1. ScPb2TaO6 (space group Pmm2, #25), ε_biax = +1% in the (001) plane: PBEsol strain energy 1.937 meV per atom, mean in-plane stress σ∥ (positive = tensile) 2.478 GPa
2. InAl2NAs2 (space group I-4m2, #119), ε_biax = -1% in the (001) plane: PBEsol strain energy 1.558 meV per atom, mean in-plane stress σ∥ (positive = tensile) -1.296 GPa
3. SiGe (space group P-3m1, #164), ε_biax = +1% in the (0001) plane: GFN1-xTB (tight binding) strain energy 2.337 meV per atom, mean in-plane stress σ∥ (positive = tensile) 1.615 GPa
4. K3AuO (space group Pm-3m, #221), ε_biax = -0.5% in the (001) plane: r2SCAN strain energy 0.350 meV per atom, mean in-plane stress σ∥ (positive = tensile) -0.282 GPa
5. WC-type ZrTe, under uniaxial strain of +2.4% in the [0001] direction: PBE strain energy 4.772 meV per atom, σ (uniaxial, tension positive) 2.797 GPa
6. CuAu-ordered Ga2PAs, ε_biax = -3% in the (001) plane: LDA strain energy 16.84 meV per atom, mean in-plane stress σ∥ (positive = tensile) -4.420 GPa
7. GaAlPSb (space group Pmm2), -3.6% uniaxial strain along [010], other dimensions held: PBE+D3(BJ) strain energy 13.46 meV per atom, σ (uniaxial, tension positive) -5.046 GPa
8. B1 BaS, ε_biax = -1.6% in the (110) plane: CHGNet 0.3.0 (machine-learned potential) strain energy 2.787 meV per atom, mean in-plane stress σ∥ (positive = tensile) -0.862 GPa
9. fluorite-type PtAl2, (110) in-plane biaxial strain of +4.5%, no out-of-plane cell relaxation: r2SCAN (remark: doubtful) strain energy 60.64 meV per atom
10. Cu2CdSn (space group P-6m2, #187), (11-20) in-plane biaxial strain of +2.4%, no out-of-plane cell relaxation: PBEsol (remark: doubtful) strain energy 12.53 meV per atom
11. CuAu-ordered InGaP2 (space group P-4m2, #115), ε_biax = -1.5% in the (001) plane: GFN1-xTB (tight binding) strain energy 3.318 meV per atom, mean in-plane stress σ∥ (positive = tensile) -1.501 GPa
12. hexagonal LaCl3, ε_biax = -4.5% in the (0001) plane: PET-OMat-S (machine-learned potential) strain energy 15.39 meV per atom, mean in-plane stress σ∥ (positive = tensile) -2.065 GPa
13. AlBAs2 (space group R3m, #160), (0001) in-plane biaxial strain of +1.6%, no out-of-plane cell relaxation: PBEsol strain energy 5.744 meV per atom, mean in-plane stress σ∥ (positive = tensile) 3.107 GPa